Calculated properties

compound, space group, theory, hydrogenic donor binding energy [meV], effective Bohr radius of a hydrogenic donor [Å], ε_static (point-charge screening)
calcium arsenide (Ca3As4), No. 43, r2SCAN+rVV10, 13.7, 28.4, 18.1